Simulation summary

Compound; Space group; Method; Result
KYHgCl6; P-31c; r2SCAN+rVV10; "volume of the conventional unit cell 539.6 Å³; number of atoms in the cell 18"
La₃LuS₄TeSe; P1, no. 1; r²SCAN; "volume of the conventional unit cell (10 atoms) 327.8 Å³; volume per atom 32.78 Å³"
Al₆NP₂As₃; P3m1, no. 156; GGA-PBEsol; "unit-cell volume 237.8 Å³; number of atoms in the cell 12"
NiMn2O4; P4122; r2SCAN+U; "volume of the conventional unit cell 296.5 Å³; number of formula units Z 4"